| formula | symmetry | theory | volume [Å³/atom] |
|---|---|---|---|
| barium copper tin sulfide | P3121, trigonal | r²SCAN | 23.2 |